{"formula": "KCoO2", "sg": "Pbca", "case": "temperature: 300", "xc": "r2SCAN+U+rVV10", "remark": "without scattering by spins", "average lattice thermal conductivity of the isotopically pure crystal at 300 K (BTE, r2SCAN+U) [W/(m K)]": 1.54}